Task: estimate the r2SCAN meta-GGA result for Mg4Ni3In8 (space group P-4m2).
Answer: Bader volume averaged over Mg sites 6.9 Å³, Bader volume averaged over Ni sites 19.8 Å³ and Bader volume averaged over In sites 27.7 Å³

Q: What does r2SCAN meta-GGA give for Sc5Pt2Pb (space group I4/mcm) (no spin)?
A: The bulk modulus B_0 is 72 GPa.

Task: estimate the r²SCAN+rVV10 result for a cubic Au(111)/tetragonal MgH2(101) junction.
Answer: shortest nearest-neighbour distance across the interface 1.69 angstrom and interface dipole (ID) 1.44 eV

Task: estimate the r²SCAN + SOC result for conduction-band electrons in C4H8Li2O8 (space group P-1) (remark: The electrons are so heavy that they may hop rather than move in bands, which the calculation assumes).
Answer: Seebeck coefficient S at T = 300 K and doping concentration 1e+18 cm⁻³ -690 μV/K, Seebeck coefficient S at T = 300 K and doping concentration 1e+19 cm⁻³ -491 μV/K, Seebeck coefficient S at T = 300 K and doping concentration 1e+20 cm⁻³ -293 μV/K and Seebeck coefficient S at T = 300 K and doping concentration 1e+21 cm⁻³ -94 μV/K